formula & symmetry & theory & direct absorption onset at α = 1 μm⁻¹ [eV] & computed E$_{onset}$ − E$_{g}$ [eV] & direct absorption onset at α = 10 μm⁻¹ [eV] & direct optical absorption coefficient α at λ = 589 nm [per μm] & limiting efficiency of a 0.5-micrometre-thick solar cell based on the direct absorption spectrum [%] \\
\hline
KSbTeO6 & P312 & r2SCAN shifted to the HSE06 gap & 5.25 & 0.64 & 5.48 & 0.00 & 0.0 \\
ZnInF$_{5}$·7H$_{2}$O & P$\bar{1}$, no. 2 & r2SCAN+rVV10 shifted to the HSE06 gap & 7.23 & 0.78 & 8.67 & 0.00 & 0.0 \\
BiAgSF$_{2}$ & Cmcm, no. 63 & r2SCAN shifted to the HSE06 gap & 3.79 & 0.60 & 4.10 & 0.00 & 0.3 \\
Ca$_{3}$Na$_{2}$Br$_{6}$Cl$_{2}$ & R$\bar{3}$m, no. 166 & r2SCAN+rVV10 shifted to the HSE06 gap & 6.04 & 0.14 & 6.50 & 0.00 & 0.0 \\
Ba$_{2}$SeO$_{5}$ & I4mm, no. 107 & r2SCAN shifted to the HSE06 gap & 4.67 & 0.81 & 5.72 & 0.00 & 0.0 \\
C$_{10}$H$_{4}$Br$_{4}$N$_{2}$ & Cc, no. 9 & r2SCAN+rVV10 shifted to the HSE06 gap & 4.25 & 0.07 & 4.27 & 0.00 & 0.0 \\
CdF$_{4}$ & C2/m, no. 12 & r2SCAN+rVV10 shifted to the HSE06 gap & 5.33 & 0.15 & 5.44 & 0.00 & 0.0 \\
NpFr$_{3}$Cl$_{6}$ & C2/m, no. 12 & r2SCAN+rVV10 shifted to the HSE06 gap & 4.46 & 1.09 & 4.71 & 0.00 & 0.2 \\